r²SCAN predicts that SrZn(SeO4)2 in R-3, rhombohedral has an electronic permittivity of 3.18, an ionic permittivity of 8.53, a refractive index of 1.78, a birefringence of 0.048, a reflectance below the gap of 0.079 and an electronic polarisability of 15.5 Å³ per formula unit.
HSE predicts that BiGa2OF7 in Imm2 has an electronic permittivity of 2.50, a refractive index of 1.58, a birefringence of 0.039, a reflectance below the gap of 0.051 and an electronic polarisability of 12.4 Å³ per formula unit.